CuAl(Te1−xSx)2 (x = 0.896) in I-42d, random solid solution | r2SCAN+rVV10 | average volume per atom 19.0 Å3/atom
monoclinic InSe in C2/m, calculated at 300 K | r2SCAN+rVV10 | frequency ω at which the normalized cumulative κL reaches 50% 38 cm⁻¹ | frequency ω at which the normalized cumulative κL reaches 90% 83 cm⁻¹
Zr3V2Ga6 in Pmmn | r2SCAN | average Zr Bader charge 1.33 e | average V Bader charge 0.56 e | average Ga Bader charge -0.85 e
tetragonal ZrO2, biaxially strained by +2% in the (100) plane | evGW0@PBEsol | calculated Eg 5.96 eV; vs expt.: unstrained ZrO2 (tetragonal, P42/nmc): band gap = 5.8 eV